DFT results

Ca5 P3 (#193)
functional: DFT-r2SCAN
density: 2.46 g/cm³

Fe3GaZn2 (P6/mmm)
functional: PBEsol+DMFT
remark: not the ground state
largest lasting moment of a d shell in the paramagnet: 1.782 μB
largest instantaneous moment of a d shell: 2.322 μB
mass enhancement of the quasiparticles: 4.258

CaF2(110) on top of CuGaS2(110)
functional: r²SCAN+rVV10 with HSE06 band edges
valence offset (film less substrate): -4.82 eV
conduction offset (film less substrate): 2.49 eV

Cd1 Cs2 H5 Rb1 (#140)
functional: DFT-HSE06
calculated least direct gap: 3.49 eV
calculated band gap with spin-orbit coupling: 3.49 eV

Ge2ON2(010)/LiRhO2(0001) interface
functional: r²SCAN+rVV10
work of separation: 1.73 J/m²
shortest distance across: 1.79 Å
interface dipole: 3.36 eV

As1 B2 Ir5 Mg2 (#127)
functional: DFT-r2SCAN
reflectance (450 nm): 50 %
reflectance (550 nm): 47 %
reflectance (633 nm): 47 %
reflectance (650 nm): 47 %

ordered CdS0.5Te0.5 (#31)
functional: DFT-PBEsol
remark: without LO-TO splitting
highest zone-center phonon frequency: 269 cm-1

Ba1 H4 O4 P2 (#68), +1% uniaxial strain along [001], other dimensions held
functional: HSE06+D3(BJ)
calculated band gap: 6.52 eV

RuN2 (Pnnm)
functional: DFT-r2SCAN
colour CIELAB (L*): 79
colour CIELAB (a*): 2
colour CIELAB (b*): 9
colour CIELAB (C*): 9

Ag1 Ga1 S2 (#194), (11-23) surface plane
functional: DFT-r2SCAN
surface energy: 0.19 J/m2

Ba6 Nb4 O18 Sn1 (#166), Sn-site Sb (Sb_Sn), in the growth that favours it most
functional: r²SCAN with HSE06 band edges
formation energy with Fermi level at valence band top (charge +1): -3.26 eV

La6CoPd2Pt (P21/c)
functional: DFT-r2SCAN
states at Fermi level with spin-orbit coupling: 0.86 per eV per atom